Simulation summary

[r2SCAN+rVV10] Bi2ZrSnS6 (space group Pmn21): net magnetic moment per formula unit = 0.00 μB
[r2SCAN] tetragonal CoPtPd2 intermetallic (space group I-4m2, #119) (remark: another spin order may be lower): net moment = 3.03 μB/formula unit
[HSE06] monoclinic silver phosphide Ag3P11 (space group Cm, #8): net moment = 0.00 μB per formula unit
[r2SCAN] rhombohedral silver copper chloride AgCuCl2 (space group R-3m, #166): net moment per formula unit = 0.00 μB
[r2SCAN] triclinic copper chromium oxide Cu5Cr2O10 (space group P-1, #2): total magnetic moment per formula unit = 3.00 μB
[r2SCAN+U] Zr11VO24 (space group P1) (remark: the magnetic order is undecided): net moment per formula unit = 1.00 μB
[r2SCAN] monoclinic sodium calcium vanadium oxide NaCaV2O6 (space group C2/m, #12) (remark: the magnetic order is undecided): net magnetic moment = 1.0 μB per formula unit
[r2SCAN] tetragonal scandium aluminum nitride ScAl2N3 (space group I4cm, #108): magnetic moment = 0.00 μB/formula unit
[r2SCAN] orthorhombic potassium platinum germanide K2Pt3Ge (space group Cmcm, #63): net moment per formula unit = 0.00 μB
[SCAN+rVV10] MnTe2 (space group R-3m): total spin moment per formula unit = 3.11 μB
[r2SCAN+D4] orthorhombic BiClO3Te (space group Pnma, #62): net moment = 0.00 μB per formula unit
[HSE06] rhombohedral AlSbTeZn (space group R3m, #160): total magnetic moment = 0.00 μB/formula unit
[r2SCAN] orthorhombic sodium gadolinium titanium oxide NaGdTiO4 (space group Pbcm, #57): total spin moment = 0.00 μB/formula unit
[r2SCAN+rVV10] tetragonal Ta4BeAl intermetallic (space group P4/mcc, #124): magnetic moment = 0.00 μB/formula unit
[r2SCAN+rVV10] monoclinic iron tantalum telluride FeTa2Te6 (space group C2/m, #12): net moment = 2.42 μB per formula unit
[r2SCAN+rVV10] Zr2AlSb2 (space group Imm2): net magnetic moment = 0.00 μB per formula unit